Simulation summary

Q: What does r2SCAN give for Hf₃NbC₄ (space group R3̄m, No. 166)?
A: The real permittivity ε′ at 633 nm is 7.6 and the imaginary part of the relative permittivity at 633 nm is 12.

Task: estimate the r2SCAN result for Cu3Mg2SbO6 (space group R-3c).
Answer: electron eff. mass (ab plane) 0.77 m₀ and electron mass parallel to the c-axis 0.55 m₀

Q: What does r2SCAN+rVV10 give for RbNa₂NbBr₈ (space group P1̄, No. 2)?
A: The ΔHf is -1.35 eV atom⁻¹.

Task: estimate the r2SCAN+rVV10 result for YBiTe (space group P4/nmm, No. 129).
Answer: calculated energy gap including spin-orbit interaction 0.00 eV

Q: What does r2SCAN give for UHf₄N₆ (space group Cmcm, No. 63)?
A: The middle principal plasma frequency normalised by the highest is 0.57, the fraction of incident solar radiation absorbed by a flat surface is 57 %, the T_vis (daylight, 10 nm thick film) is 73 %, the −ε′/ε″ (633 nm) is 0.23, the optical reflectance for 633 nm light is 36 % and the reflectance difference between polarizations at 633 nm is 28 points.

Task: estimate the r2SCAN+rVV10 with HSE06 band edges result for the MgF₂(110)/Rh(001) interface.
Answer: electron injection barrier 3.21 eV

Q: What does G₀W₀@r2SCAN give for Lu2(CN2)3 (space group R32)?
A: The calculated Eg,dir − Eg (G0W0, no excitonic effects) is 0.04 eV.

Q: What does r2SCAN give for a neutral Ge vacancy in Cr₃GeN (space group P4̄2₁m, No. 113) (Ge-rich)?
A: The ΔEf without atomic relaxation is 1.65 eV and the change in total magnetization is 0.0 Bohr magnetons.

Q: What does r2SCAN give for Pd₇Se₂ (space group P2₁/c, No. 14)?
A: The hyperbolic bandwidth is 0.00 eV, the C*ab is 3, the L* colour parameter is 76, the color coordinate a* is 1, the yellowness (b*) is 3 and the minimum plasma energy over polarizations is 2.25 eV.

Q: What does r2SCAN give for Zr₈CO₃ (space group C2/m, No. 12)?
A: The ⟨V_Bader⟩(Zr) is 18.4 Å3, the ⟨V_Bader⟩(C) is 14.3 Å3 and the ⟨V_Bader⟩(O) is 11.2 Å3.

Q: What does PET-OMat-S (machine-learned potential) give for RbKSe₅ (space group Cm, No. 8)?
A: The atomic volume is 31.6 Å^3/atom.

Task: estimate the the study of adsorption in HSE06+D4 (starting from r2SCAN+rVV10's structures) result for the (110) surface of CdZnTe2 (space group I-42d).
Answer: energy change on oxygen adsorption using the HSE06 hybrid functional with Grimme's D4 dispersion 2.01 eV, energy change on sulfur adsorption using the HSE06 hybrid functional with Grimme's D4 dispersion 0.53 eV and oxygen adsorption energy minus sulfur adsorption energy using HSE06 with the D4 dispersion correction 1.479 eV

Q: What does r2SCAN, initial state alone give for copper zinc silicon selenide (Cu₂ZnSiSe₄) (space group I4̄, No. 82) (element: Se)?
A: The site-averaged Se 3d5/2 BE (initial-state approximation) is 53.86 eV and the largest initial-state Se 3d5/2 core-level shift between any two sites is 0.00 eV.

Q: What does PBEsol give for B2 NiTi (space group Pm-3m)?
A: The ΔHf is -0.36 eV atom⁻¹.
Experiment gives it a formation enthalpy of -15.9 kcal/mol, or -0.345 eV/atom (CsCl type, 298 K).

Q: What does r2SCAN+rVV10 give for P-62m CaAgAs(10-10) on Pnma GeS(100)?
A: The work of separation is 0.94 J/m^2 and the smallest cross-interface atomic separation is 2.53 angstrom.

Task: estimate the r2SCAN+rVV10 result for Ho₃AsSeS (space group P3m1, No. 156).
Answer: C*ab 31, L* colour parameter 48, color coordinate a* 30, yellowness (b*) -4 and minimum plasma energy over polarizations 4.07 eV

Task: estimate the r2SCAN+rVV10 result for Ca₂SnSe₃ (space group P3̄m1, No. 164).
Answer: vibrational Helmholtz energy A_vib at 50 K 24 meV atom⁻¹, vibrational Helmholtz energy A_vib at 100 K 18 meV atom⁻¹, vibrational Helmholtz energy A_vib at 200 K -6 meV atom⁻¹, vibrational Helmholtz energy A_vib at 298 K -41 meV atom⁻¹, vibrational Helmholtz energy A_vib at 600 K -193 meV atom⁻¹ and vibrational Helmholtz energy A_vib at 1000 K -455 meV atom⁻¹

Task: estimate the r2SCAN result for Ca2InAlS5 (space group Cmc21).
Answer: ε∞ 5.51, ionic dielectric constant ε_ion 10.6, index of refraction 2.35, birefringence magnitude 0.045, electronic zero-frequency reflectivity R(0) 0.162 and electronic part of the polarisability (αel) 27.9 Å³ per formula unit

Task: estimate the r2SCAN+SOC result for NaBa₄Bi₃O₁₂ (space group Im3̄m, No. 229) (remark: The undoped crystal's own electrons and holes change the coefficient by 10 μV/K or more up to 10¹⁸ per cm³ at 900 K, and the second set's often at heavier doping and lower temperature too. Those values hang on the gap, and on giving electrons and holes the same relaxation time. r2SCAN usually makes a gap too narrow. HSE06 gives these bands a gap of 2.13 eV).
Answer: σ/τ (undoped, 900 K) 0.013 ×10¹⁸ per Ω m s

Q: What does r2SCAN with the coupling to phonons give for ScNbGaC (space group P-6m2)?
A: The r2SCAN Sommerfeld coefficient is 3.28 mJ/(mol K²).

Q: What does r2SCAN+rVV10 give for orthorhombic germanium monotelluride?
A: The mean net atomic charge of Ge from Bader analysis is 0.41 e and the mean net atomic charge of Te from Bader analysis is -0.41 e.

Q: What does r2SCAN give for the (100) surface of MgTaCoIr (space group F-43m) (ending in half a plane of MgTa over CoIr)?
A: The work function φ is 3.54 eV.

Q: What does r2SCAN+D3(BJ) give for Sn₅S₈Se₂ (space group C2/m, No. 12)?
A: The hole effective mass mh* harmonically averaged over directions is 0.633 m₀.

Q: What does r2SCAN+U give for Tutton salt K₂Ni(SeO₄)₂·6H₂O?
A: The magnetic moment per atom is 0.06 μB/atom.

Q: What does r2SCAN give for Rh3Al5 (space group Cmm2)?
A: The mass density is 6.515 g/cm3, the mean nearest-neighbour distance is 2.528 angstrom, the unit-cell parameter a is 5.783 angstrom, the unit cell dimension b is 7.170 angstrom, the unit-cell edge length c is 5.454 angstrom and the mean bond length between the Rh site and its 12 nearest neighbours is 2.733 angstrom.

Task: estimate the HSE06 result for the (11-20) surface of Al(IO3)3 (space group P63) (ending in O over IO, half a plane of O, O, 2 I, half a plane of O, O, O and O, from the bulk band edges).
Answer: surface EA 4.31 eV

Q: What does r2SCAN+rVV10 give for Nb2MoO6(SO4)2 (space group P-1)?
A: The mass density is 3.83 g/cm3, the energy relative to competing phases is 14 meV atom⁻¹ and the cohesive energy is 5.53 eV atom⁻¹.

Q: What does PBEsol give for ZrIrZnIn (space group F4̄3m, No. 216)?
A: The lowest zone-center optical phonon frequency (negative if imaginary) is 100.7 cm⁻¹.

Task: estimate the r2SCAN result for CuMg4Al9Si9O36 (space group P2).
Answer: atomic volume 13.2 Å^3/atom

Task: estimate the HSE06 result for the (010) face of BiMg₂O₂(PO₄) (space group Cmcm, No. 63) (top layer a half layer of O, then BiMg₂, from the bulk band edges).
Answer: surface ionization potential 5.66 eV

Q: What does r2SCAN give for Zr₄AsTe₅ (space group C2/m, No. 12)?
A: The bulk modulus K is 29 GPa.

Task: estimate the r2SCAN result for c-hafnia.
Answer: electron band mass 0.91 m₀